Compound & Symmetry & System & Functional & Remark & Result \\
\hline
CaLaMgTaO₆ & Pc & - & r2SCAN meta-GGA & signs depend on the cell's orientation & r33 Pockels coefficient -1.10 pm/V; r62 Pockels coefficient 0.96 pm/V; r53 Pockels coefficient 0.47 pm/V; r21 Pockels coefficient 0.18 pm/V \\
YbAuSi & Imm2 & - & r2SCAN meta-GGA & - & elastic constant C11 190 GPa; elastic constant C12 55.1 GPa; elastic constant C13 69.6 GPa; elastic constant C22 123 GPa; elastic constant C23 67.7 GPa; elastic constant C33 171 GPa \\
Ag₂PdAuBr₆ & P1 & - & r2SCAN+rVV10 & - & heat of formation -0.30 eV per atom \\
SrSn5 & Immm & (010) surface, 6.9 Å film & DFT (PBEsol) & doubtful: the k-mesh, or the interpolation on it, may be too coarse & work function φ 4.02 eV \\
Pb7S5Se2 & R-3m & - & HSE06 hybrid DFT & - & heat of formation -0.58 eV per atom \\
Fe₃Al₂Si₃ & P1̄ & Zr incorporated on the Al sublattice (ZrAl) (13-fold site), 1-in-8 replacement & DFT (PBEsol) & - & M_tot per cell 0.939 μ_B; largest on-site spin moment 0.181 μ_B \\
Hf8MnCo2 & C2/m & - & r2SCAN meta-GGA & - & Fermi-level density of states 0.72 per eV per atom \\
RaCrF₆ & C2/m & - & r2SCAN+U & - & Vzz at the Ra nucleus -8.24 ×10²¹ V/m²; η of the EFG at Ra 0.45; Vzz at the Cr nucleus -11.3 ×10²¹ V/m²; η of the EFG at Cr 0.19; unsigned quadrupole coupling constant (QCC) of Cr 41.0 MHz; highest NQR transition frequency for Cr 20.6 MHz \\
CaFe₃O(PO₄)₃ & P2₁/m & - & r2SCAN+U & - & DOS effective mass md* of the conduction band 5.3 mₑ; CB effective density of states at room temperature 3.1e+20 cm⁻³; energy of the next same-spin conduction band above the lowest conduction band 0.03 eV; energy distance to the bottom of the conduction band of opposite spin 0.66 eV; effective mass (holes) 3.5 mₑ; hole DOS effective mass 6.4 mₑ \\
AgNbO3/LaScO3 on GdScO3(001) & - & - & a dielectric-dependent hybrid + SOC & - & valence band lineup (AgNbO₃ measured from LaScO₃) 0.809 eV; calculated band gap Eg of AgNbO₃ 2.27 eV; calculated band gap Eg of LaScO₃ 6.21 eV \\
ordered HfGa₀.₅Al₁.₅ & R3̄m & - & r2SCAN meta-GGA & - & Vzz at the Hf nucleus -1.34 ×10²¹ V/m²; η of the EFG at Hf 0.00; unsigned quadrupole coupling constant (QCC) of Hf 110 MHz; highest NQR transition frequency for Hf 23.5 MHz; Vzz at the Ga nucleus 0.88 ×10²¹ V/m²; η of the EFG at Ga 0.00 \\
Ba4PdAs2 & I-42d & temperature: 600, bands: hse06, carriers: electrons, doping: 19 & AMSET without the carriers' screening of phonons (r2SCAN's bands fitted to HSE06's, with spin-orbit coupling) & - & S (AMSET, ne = 10¹⁹ cm⁻³, T = 600 K) -396 μV K⁻¹; peak n-type thermoelectric power factor S²σ at 600 K from AMSET 10.1 μW/(cm K²); peak n-type thermoelectric power factor S²σ at 600 K along the most favorable axis, from AMSET 26.8 μW/(cm K²); AMSET n-type PF_best/PF_worst at 600 K and the optimal doping for the best axis 15.2; peak n-type ZT at 600 K with an assumed lattice thermal conductivity 0.47 \\
InAlS₃ & R3c & -4.5% axial strain in the [0001] direction & r2SCAN meta-GGA & - & frequency of the lowest Γ-point optical mode (negative values denote imaginary frequencies) 90.32 cm⁻¹; orientation-averaged phonon thermal conductivity at room temperature 4.101 W/(m·K); basal-plane (⊥ c) lattice thermal conductivity at room temperature 3.717 W/(m·K); κL along the c axis at room temperature 4.869 W/(m·K); lattice thermal conductivity (κxx + κyy + κzz)/3 at room temperature with one isotope per element 4.109 W/(m·K) \\
CaAgVO₄ & Pnma & positive charge carriers (holes) & r2SCAN + SOC & - & thermoelectric power at 600 K and a carrier density of 1e+18 cm⁻³ 781 μV K⁻¹; thermoelectric power at 600 K and a carrier density of 1e+19 cm⁻³ 583 μV K⁻¹; thermoelectric power at 600 K and a carrier density of 1e+20 cm⁻³ 386 μV K⁻¹; thermoelectric power at 600 K and a carrier density of 1e+21 cm⁻³ 193 μV K⁻¹ \\
PbBi₄Te₇ & P3̄m1 & positive charge carriers (holes) & HSE06 + SOC & - & thermoelectric power at room temperature and a carrier density of 1e+18 cm⁻³ 122 μV K⁻¹; thermoelectric power at room temperature and a carrier density of 1e+19 cm⁻³ 268 μV K⁻¹; thermoelectric power at room temperature and a carrier density of 1e+20 cm⁻³ 110 μV K⁻¹ \\
ordered Zr₀.₅Ti₀.₅O₂ & P2₁2₁2 & - & r2SCAN meta-GGA & - & powder d_eff 2.07 pm/V; max. d_SHG (all polarizations parallel) 2.83 pm/V; Miller's ratio 0.021 pm/V \\
Sr₃Al₃N₅ & P1̄ & - & G0W0 with spin-orbit coupling & - & calculated bandgap energy 3.74 eV \\
Zr₂CoPtCu₂Sn₂ & P4̄m2 & - & r2SCAN meta-GGA & - & heat of formation -0.42 eV per atom \\
KSbSeS & P1̄ & T/K = 300 & r2SCAN+rVV10 & - & third-order anharmonic force in classically sampled thermal configurations as a percent of the harmonic force 22; percentage contribution of four-phonon processes to the scattering of heat-carrying phonons 13; percentage contribution of tunneling to thermal conductivity 10 \\
Y4Ni2Zn5 & P2/m & - & r2SCAN meta-GGA & - & yttrium 4d density of states at the Fermi energy per eV per yttrium atom 1.02; nickel 3d density of states at the Fermi energy per eV per nickel atom 0.39; zinc 3d density of states at the Fermi energy per eV per zinc atom 0.010 \\
AgGe₄Te₅ & I4/mmm & - & r2SCAN+rVV10 & - & lightness (L*) 90; a* 1; yellowness (b*) -1; CIELAB chroma C* 2 \\
K₂S₃ & Cmc2₁ & - & r2SCAN+rVV10 & - & single-axis rms displacement u_rms (K, 298 K) 0.151 Å; single-axis rms displacement u_rms (S, 298 K) 0.138 Å \\
Fe3Pd2 & P4/mmm & - & r2SCAN meta-GGA & - & iron 3d density of states at the Fermi energy per eV per iron atom 0.75; palladium 4d density of states at the Fermi energy per eV per palladium atom 0.17 \\
non-crystalline ZrO (atomic ratio Zr:O = 33.3:66.7) & - & H at an interstitial site (Hᵢ) & HSE06 hybrid DFT & this method failed its lab check; a learned potential made the glass; the carrier often lies away from the defect & σ[ε(+1/0)] over sites, level referenced to the VBM 0.17 eV; σ[ε(0/-1)] over sites, level referenced to the VBM 0.26 eV \\